Calculated properties

NH₄SnCl₃ (#62)
functional: the Bethe-Salpeter equation (on r²SCAN's bands)
E_b^BSE (lowest singlet exciton): 0.611 eV
splitting between the lowest singlet and the lowest bright exciton: 0.000 meV
energy of the first non-dark singlet exciton relative to the lowest singlet: 0.000 meV
first bright exciton's total oscillator strength: 0.38 per nm³
oscillator strength of the first bright exciton along its strongest polarization direction: 1.1 per nm³
singlet–triplet energy gap ΔE_ST: 796.2 meV